r2SCAN predicts that Ti13Ga3B20 (space group Pmmm) has a cell volume V (Z = 1) of 345.6 Å³. PBEsol predicts that In2AsSb (space group P3m1) has a unit cell volume of 125.2 Å³ and a number of formula units Z of 1. r2SCAN gives SrZr(BO3)2 (space group P-31c) a unit cell volume of 246.0 Å³, a number of atoms in the cell of 20 and a volume per atom of 12.30 Å³. PBEsol gives BiTeS2O (space group P4/nmm) a unit-cell volume (10 atoms) of 203.2 Å³.